LDA+U run on HfZr2TiSi4O16 (P-4m2) (remark: doubtful: it includes the strain energy of another functional's geometry) finished: E_mix (ref. ZrTiSi2O8 and HfZrSi2O8, both I-4m2) = 2.113 meV atom⁻¹